First-principles data

We ran r²SCAN on substitutional zinc on the thallium site (ZnTl) in Tl2AlF5 [Cmcm] (1/8 substitution) and found that its total spin moment ms of the cell is 1 μB and its largest local magnetic moment (spin contribution) is 0.227 μB.
When CrFeAlB2 [Amm2] is calculated with r²SCAN, the solar absorptivity of the opaque material is 51 %, the daylight transmission at 10 nm thickness is 24 %, the hyperbolic window width is 0.00 eV and the average imaginary part of the interband relative permittivity (800–2500 nm) is 24.